DFT results

Crystal	Space group	Case	Theory	Lowest optical phonon at the zone centre (negative if imaginary) [cm⁻¹]
InAl3As2P2	P3m1, no. 156	-	LDA	51.36
Sn4SSe2Te	Cmmm, no. 65	in the Pb4SSe2Te lattice	PBEsol	-61.98